Calculated properties

[r2SCAN + spin-orbit coupling] Na2SrMg(PO4)2 (space group C2/c), electrons: (S²σ/τ)_max at room temperature = 2.9 ×10¹⁰ W/(m K² s), (S²σ/τ)_max at T = 600 K = 8.1 ×10¹⁰ W/(m K² s), (S²σ/τ)_max at T = 900 K = 15 ×10¹⁰ W/(m K² s)
[r2SCAN] intermetallic In2Al (space group C2/c, no. 15): Drude plasma energy ħΩ_p = 8.75 eV, RMS Fermi velocity = 13.1 ×10⁵ m/s, product of electrical resistivity ρ and carrier mean free path λ = 8.71 ×10⁻¹⁶ Ω m², smallest intraband plasma frequency = 8.66 eV, largest principal value of ωp = 8.87 eV, resistivity–mean free path product along the best axis = 8.64 ×10⁻¹⁶ Ω m²
[r2SCAN] CoAl2S4 (cobalt aluminum sulfide) (space group Fd-3m, no. 227): maximum spin moment within an atomic sphere = 2.35 Bohr magnetons
[r2SCAN+U] Mg3VO4 (space group Cmmm): bulk/shear modulus ratio = 1.35, longitudinal speed of sound = 9.12 km/s, transverse acoustic velocity = 5.57 km/s, mean sound velocity vm = 6.15 km/s, θ_Debye = 865 K, minimum lattice thermal conductivity = 2.5 W/m-K
[r2SCAN] BaO6PoSn (space group P312, no. 149): E_hull = 20 meV atom⁻¹, cohesive energy (E_coh) = 4.44 eV per atom, ρ = 6.17 g cm⁻³, spin-orbit-corrected formation energy per atom = -1.633 eV per atom
[HSEsol] GeLi2MgSnTe4 (space group R3m, no. 160): formation energy = -0.6 eV per atom
[r2SCAN+rVV10 shifted to the HSE06 gap] C22H10O4 (space group P-1): calculated optical absorption onset relative to Eg = 0.13 eV, threshold energy for direct absorption of 10 per micrometer = 3.10 eV, coefficient of direct absorption for 589 nm light = 0.00 per μm, theoretical maximum power conversion efficiency of a 0.5 μm thick solar cell from direct absorption = 7.6 %
[r2SCAN] intermetallic ScTi4Zn5 (space group P4/mmm, no. 123): fractional change in magnetic moment per fractional change in volume = 2.22, modulus of hydrostatic compression = 107 GPa
[HSE06] Ba6S5Se (space group C2/m, no. 12): calculated band-gap energy = 3.0 eV
[r2SCAN+rVV10 shifted to the HSE06 gap] Fr2NaHoBr6 (francium sodium holmium bromide) (space group Fm-3m, no. 225): threshold energy for direct absorption of 10 per micrometer = 5.90 eV, coefficient of direct absorption for 589 nm light = 0.00 per μm, theoretical maximum power conversion efficiency of a 0.5 μm thick solar cell from direct absorption = 0.0 %
[r2SCAN] KCuZrS3 (potassium copper zirconium sulfide) (space group Cmcm, no. 63): static relative permittivity = 36
[r2SCAN + spin-orbit coupling] CuRhSnS4 (copper rhodium tin sulfide) (space group Imma, no. 74) (remark: The undoped crystal's own electrons and holes change the coefficient by 10 μV/K or more up to 10¹⁸ per cm³ at 600 K and up to 10¹⁹ at 900 K, and the second set's often at heavier doping and lower temperature too. Those values, of which some even have their sign reversed, hang on the gap, and on giving electrons and holes the same relaxation time. r2SCAN usually makes a gap too narrow. HSE06 gives these bands a gap of 1.55 eV): ni at 600 K = 4.6e+16 cm^-3, ni at 900 K = 1.7e+18 cm^-3
[r2SCAN + spin-orbit coupling] barium indate (space group Ima2, no. 46), p-type transport: Seebeck coefficient at room temperature and a carrier concentration of 1e+18 cm⁻³ = 528 μV/K, Seebeck coefficient at room temperature and a carrier concentration of 1e+19 cm⁻³ = 329 μV/K, Seebeck coefficient at room temperature and a carrier concentration of 1e+20 cm⁻³ = 134 μV/K, Seebeck coefficient at room temperature and a carrier concentration of 1e+21 cm⁻³ = 18 μV/K
[r2SCAN] Ti6NiSb2 (titanium nickel antimonide) (space group P-62m, no. 189): fractional change in magnetic moment per fractional change in volume = 7.85, modulus of hydrostatic compression = 119 GPa
[r2SCAN+U] Na2Ti3Cl8 (space group C2/m): magnetization = 0.073 T
[r2SCAN+rVV10 with HSE06 band edges] tetragonal CuInSe2(101)/α-Cr2O3(01-12): valence-band edge of CuInSe2 above that of Cr2O3 = 1.71 eV, conduction-band edge of CuInSe2 above that of Cr2O3 = -2.10 eV
[r2SCAN] F6GeSn (space group Fm-3m, no. 225): electron band mass = 0.54 m₀
[r2SCAN] FrAgF3 (francium silver fluoride) (space group I4/mcm, no. 140): E_hull = 0.0 meV atom⁻¹, ρ = 6.93 g cm⁻³, spin-orbit-corrected formation energy per atom = -2.046 eV per atom
[r2SCAN+rVV10] B4BiTaTi2 (space group Pmmn, no. 59): G-modulus = 71 GPa, Young's modulus E = 176 GPa
[r2SCAN+rVV10] NaPaSe2 (sodium protactinium selenide) (space group R-3m, no. 166): imaginary part of the dielectric constant due to interband transitions at 0.5 eV = 13, imaginary part of the dielectric constant due to interband transitions at 0.75 eV = 9.3, imaginary part of the dielectric constant due to interband transitions at 1 eV = 12, imaginary part of the dielectric constant due to interband transitions at 1.25 eV = 8.1, imaginary part of the dielectric constant due to interband transitions at 1.5 eV = 7.0, imaginary part of the dielectric constant due to interband transitions at 2 eV = 3.5
[HSE12s] tetragonal SiS2 (space group I-42d), +2.25% uniaxial strain along [110], other dimensions held: calculated lowest direct bandgap = 4.524 eV
[r2SCAN] CaK2O10Si4 (space group P-1, no. 2): electron effective mass at 13° from the normal to the ac plane = 0.50 m₀, electron effective mass at 18° from the a axis = 0.53 m₀, electron mass 18° off the ab-plane normal = 0.57 m₀
[r2SCAN] C4KO12Sr3 (space group R32, no. 155): calculated band-gap energy = 0.0 eV
[r2SCAN+U] CaFeO2Br (space group C2/m): b-axis hole effective mass = 17 m₀
[r2SCAN] Rh7Sb (rhodium antimonide) (space group Fm-3m, no. 225): Sb-site Vzz = 0.00 ×10²¹ V/m²
[r2SCAN] PaFeSi (space group Cmcm): ⟨q_Bader⟩(Pa) = 1.31 e, ⟨q_Bader⟩(Fe) = -0.61 e, ⟨q_Bader⟩(Si) = -0.70 e
[r2SCAN] Au2InSb (gold indium antimonide) (space group Pm, no. 6): unscreened intraband plasma energy = 7.42 eV, unscreened plasma energy (minimum over polarisation directions) = 6.58 eV, lowest volume plasmon energy Ep = 11.10 eV, Q_LSP (−ε′/ε″) at 633 nm = 1.2, percentage of solar radiation absorbed by an opaque slab = 21 %, visible light transmittance of a 10 nm film = 17 %
[r2SCAN+rVV10] La3P2Se (space group Immm, no. 71): L* (CIELAB colour) = 60, a* (CIELAB colour) = -1, yellowness (b*) = 0.00, chroma C* = 1
[r2SCAN+rVV10] C14H13BrN2PdS (space group P-1): calculated smallest direct band-gap energy Eg,dir = 1.62 eV
[r2SCAN shifted to the HSE06 gap] BaH2N2Sr3 (space group Cm, no. 8): RI at 589 nm (along b) = 2.46, RI at 589 nm (along c) = 2.46, index of refraction for 589 nm light polarized perpendicular to the bc-plane = 2.52
[r2SCAN] TaO2 (space group Pbca), at 300 K: lattice thermal conductivity κL in the a direction = 10 W/m-K, LTC along the b-axis = 10 W/m-K, lattice thermal conductivity along [001] = 11 W/m-K
[HSE06+BSE] tetragonal perovskite strontium hafnate, -1.5% [110] uniaxial strain: binding energy of the lowest zero-momentum exciton = 0.518 eV, n at 589 nm including e–h interaction = 2.133